DFT results

[HSE06] orthorhombic FeN2Na2 (Ibam): calculated E_gap = 1.0 eV
[r²SCAN] tetragonal NiTi2 (I4/mcm): imaginary part of the interband dielectric function at 0.5 eV = 71, imaginary part of the interband dielectric function at 0.75 eV = 69, imaginary part of the interband dielectric function at 1 eV = 55, imaginary part of the interband dielectric function at 1.25 eV = 37, imaginary part of the interband dielectric function at 1.5 eV = 30, imaginary part of the interband dielectric function at 2 eV = 21
[r²SCAN] orthorhombic EuO4Ru (Pbcn): principal component of the electric field gradient at the ruthenium site = 0.65 ×10²¹ V/m², EFG asymmetry parameter η at the Ru site = 0.19, Ru quadrupolar coupling magnitude = 7.28 MHz, highest NQR transition frequency for Ru = 2.17 MHz
[r²SCAN + SOC] cubic GeTe (Fm-3m), n-type conduction (remark: The undoped crystal's own electrons and holes change the coefficient by 10 μV/K or more up to 10¹⁹ per cm³ at 300 K, up to 10²⁰ at 600 K and up to 10²⁰ at 900 K, and the second set's often at heavier doping and lower temperature too. Those values, of which some even have their sign reversed, hang on the gap, and on giving electrons and holes the same relaxation time. r2SCAN can close a real gap. HSE06 gives these bands a gap of 0.29 eV): Seebeck coefficient at 300 K and a carrier concentration of 1e+18 cm⁻³ = 12 uV/K, Seebeck coefficient at 300 K and a carrier concentration of 1e+19 cm⁻³ = -196 uV/K, Seebeck coefficient at 300 K and a carrier concentration of 1e+20 cm⁻³ = -123 uV/K, Seebeck coefficient at 300 K and a carrier concentration of 1e+21 cm⁻³ = -57 uV/K
[r²SCAN] orthorhombic Pt3Rb (Pmmn): ω_p = 4.44 eV, Fermi velocity v_F (rms) = 6.17 ×10⁵ m/s, ρ_0 × λ = 17.0 ×10⁻¹⁶ Ω m², lowest plasma frequency ω_p = 0.36 eV, maximum plasma frequency = 6.32 eV, electrical resistivity times electron mean free path (ρ·λ) for transport along the best axis = 8.94 ×10⁻¹⁶ Ω m²
[r²SCAN] hexagonal N2Sc3Tl (P63/mmc): reflectivity at 450 nm = 31 %, reflectivity at 550 nm = 50 %, reflectivity at 633 nm = 53 %, reflectivity at 650 nm = 53 %
[PBE0] alpha-quartz O2Si (P3221), C_Si–Sn_Si pair (remark: the host may rearrange around C_Si–Sn_Si(-1)): E_bind for C_Si^0 + Sn_Si^-1 ⇌ (C_Si-Sn_Si)^-1 (positive means attraction) = 0.95 eV
[r²SCAN+rVV10] monoclinic CrSe4Ta2Te2 (Pc): stiffness matrix element C46 = -1.7 GPa
[HSE06] orthorhombic CaF7TlZr (Cmcm): calculated E_gap = 6.7 eV
[HSE06 + SOC] triclinic N2OZr2 (P1), n-type conduction: Seebeck coefficient at 300 K and a carrier concentration of 1e+18 cm⁻³ = -436 uV/K, Seebeck coefficient at 300 K and a carrier concentration of 1e+19 cm⁻³ = -242 uV/K, Seebeck coefficient at 300 K and a carrier concentration of 1e+20 cm⁻³ = -84 uV/K
[r²SCAN] MgHgSn2P4 (I-4): cell parameter a = 5.909 Å, c-axis length = 11.55 Å, ρ_calc = 4.827 g/cm3, nearest-neighbor distance averaged over all atoms = 2.531 Å, mean bond length at the Sn site for 4-fold coordination = 2.523 Å
[HSE06 + SOC] Ge–Si0.6875Ge0.3125 heterointerface grown on Si0.78125Ge0.21875(110): E_c(Si0.6875Ge0.3125) - E_c(Ge) = -0.175 eV, E_v(Ge) - E_v(Si0.6875Ge0.3125) = 0.742 eV, calculated band gap of Ge = 0.410 eV, calculated band gap of Si0.6875Ge0.3125 = 0.978 eV
[the RPA on formation and cohesion (on r²SCAN's orbitals)] orthorhombic Ir4V3W (Cmmm): RPA formation energy = -0.466 eV per atom
[r²SCAN+rVV10] BaAgZnBi2 (I-4m2): N(E_F) including spin-orbit coupling = 0.27 per eV per atom
[r²SCAN] Ca12Cu6Al (Im-3): number of interstitial electrons per formula unit = 0.98
[r²SCAN] BaTi6O13 (P-1): shear modulus G = 70 GPa, Young's modulus E = 180 GPa